compound; symmetry; functional; result
CuInS2; R-3m, no. 166; LDA; "volume of the unit cell (hexagonal axes) 262.3 Å³; number of atoms in the cell 12"
Mo2WNb3; Imma, no. 74; PBEsol; "volume of the unit cell 392.6 Å³; number of formula units Z 4; volume per atom 16.36 Å³"
Cl (elemental chlorine); C2/m, no. 12; r2SCAN+D3(BJ); unit-cell volume (4 atoms) 112.4 Å³
Y3ScAl2N6; C2; PET-OMat-S (machine-learned potential); "cell volume V 295.3 Å³; number of atoms in the cell 24; volume per atom 12.31 Å³"
Mo2SSe3; P2/m, no. 10; r2SCAN+D3(BJ); "unit cell volume 237.8 Å³; number of atoms in the cell 12; volume per atom 19.82 Å³"
BiLa2Te; Cmme, no. 67; r2SCAN; unit cell volume (32 atoms) 1140 Å³
Al2Be3Na2F14; P21, no. 4; r2SCAN+rVV10; unit-cell volume (42 atoms) 533.4 Å³
cubic Laves phase V2Hf; -; r2SCAN+rVV10; unit-cell volume (24 atoms) 384.5 Å³